DFT results

According to r²SCAN, Na6MgCH4Cl8 [F-43m] has a dn_avg/dP of 12.30 10⁻³ per GPa, a highest photoelastic stress coefficient of 2.78 per TPa, a maximum acousto-optical figure of merit n⁶p²/(ρv³) for longitudinal sound waves of 2.71 10⁻¹⁵ s³/kg and a maximum Brillouin figure of merit n⁷p²/(ρv) of 77.0 10⁻⁹ m² s/kg.
According to r2SCAN+D4, TaI4Br [P4/n] has an E_form of -0.60 eV atom⁻¹.
According to MACE-MPA-0 (machine-learned potential), In2GaN3 [P-3m1] (ε_biax = +3% in the (0001) plane, all other strains zero) (remark: without LO-TO splitting) has a highest optical phonon frequency at Γ of 469 cm⁻¹.
According to r²SCAN, LaNiO3 [Pnma] has a magnetic moment per atom of 0.20 Bohr magnetons per atom.
According to PBEsol, HgZn2S2Se(1 0 0) surface [Imm2] (t_film = 7.9 Å) has a surface EA of 4.21 eV.
At the r²SCAN level, HfZrGa3Bi [Cmcm] shows a magnetic moment per atom of 0.00 Bohr magnetons per atom.
According to LDA, RbYS2 [R-3m] has a C33 of 92.22 GPa, a C44 of 33.01 GPa, a Poisson's ratio from the Hill-averaged bulk and shear moduli of 0.248, a polycrystalline P-wave velocity of 4.917 km s⁻¹, a shear sound speed (polycrystalline) of 2.846 km s⁻¹ and a Debye temperature Θ_D from the average sound velocity of 319.7 K.
At the r²SCAN level, NiAlSi [F-43m] shows a ρ of 4.59 g/cc, a cohesion energy of 4.83 eV atom⁻¹ and an electronic DOS g(E_F) of 0.33 per eV per atom.
According to PBEsol, NbTe [Fm-3m] (wavelength: 633, thickness: 10) has a C* of 15, an α_sol (flat surface) of 29 %, a visible light transmission (VLT) at 10 nm film thickness of 38 %, a hyperbolic bandwidth of 0.00 eV, a difference in %R between polarizations (λ = 633 nm) of 2 points and an a* minus b* in the CIE L*a*b* colour space of -14.
At the PET-OMAD-S+D3(BJ) (machine-learned potential) level, a nanosheet of WSSe [R3m] (4-layer) shows a cleavage energy E_cl of 0.97 J/m².
According to PBE, Y5Mg3 [P4/mmm] has an E_form of -0.07 eV atom⁻¹.
According to PBE, elpasolite Rb2NaCrF6 has a theoretical minimum vertical gap between the valence and conduction bands of 2.32 eV.
At the r2SCAN+rVV10 level, YSeS [Cmcm] shows a spectral width of the transparent region above the lowest plasmon frequency of 0.00 eV, a hyperbolic bandwidth of 2.25 eV, a C* of 18, a CIELAB lightness of 67, a CIE a* of -5 and a CIELAB b* of 18.
At the r²SCAN level, NaTaO3 [R-3] shows a dominant Raman peak position (shifts > 50 cm⁻¹) of 732 cm⁻¹, a scattering efficiency S of the strongest band at Raman shifts above 50 cm⁻¹ of 194.4 10⁻⁹ per cm and steradian, a total Raman scattering efficiency above 50 cm⁻¹ (excluding LO modes) of 444.5 10⁻⁹ per cm and steradian, a Raman peak area ratio A_strongest/A_total for non-LO modes above 50 cm⁻¹ of 44 % and a highest zone-centre vibrational wavenumber excluding the longitudinal-optical (LO) shift of 797 cm⁻¹.
According to r2SCAN+rVV10, HgZn4Cl6 [P2221] has a magnetic moment per atom of 0.00 Bohr magnetons per atom.
According to r2SCAN+rVV10, K2Li2Be3F10 [Fdd2] has a magnetic moment per atom of 0.00 Bohr magnetons per atom.